DFT results

r2SCAN+rVV10 run on Cl2 Hf1 K4 Te3 (Cmcm) finished: unit cell volume = 1329 Å³, number of atoms in the cell = 40
r²SCAN run on Cu1 O4 S1 (C2/c) finished: unit cell volume (Z = 4) = 307.0 Å³, volume per atom = 12.79 Å³